| Formula | Symmetry | Method | Result |
|---|---|---|---|
| CdZn2As2 | I41/acd, No. 142 | r2SCAN+rVV10 | unit cell volume (160 atoms) 3491 Å³ |
| HfSiC2 | P3m1, No. 156 | PET-OMAD-S+D3(BJ) (machine-learned potential) | unit cell volume 102.1 Å³; number of formula units Z 2 |